Computed values

TaRhAl$_{5}$ (P4/mmm), at the lattice parameters of ZrRhAl$_{5}$ by AM05 → theoretical band gap 0.0 eV
alpha-osmium tetraphosphide by r2SCAN → rms displacement along one axis at 0 K (Os) 0.025 Å, rms displacement along one axis at 0 K (P) 0.041 Å
KEr$_{2}$CuS$_{4}$ (Cmcm), (130) slab by r2SCAN → surface energy 0.5 J/m²
cubic calcium metagermanate perovskite by rigid-ion Morse (force field) (remark: without LO-TO splitting) → highest zone-center phonon frequency 797 cm⁻¹
Y$_{4}$Zn$_{3}$In (R-3m) by r2SCAN → net magnetic moment 0.0 μB per atom
titania-II by the study of doping limits (r2SCAN+rVV10, against HSE06's band edges) → n-type doping limit below the conduction-band bottom -0.25 eV, p-type doping limit above the valence-band top 1.52 eV
ScInSeS (R3m) by r2SCAN (remark: without LO-TO splitting) → highest zone-center phonon frequency 298 cm⁻¹
Ti$_{4}$C$_{2}$SbSe (P-6m2) by r2SCAN → bulk modulus 158 GPa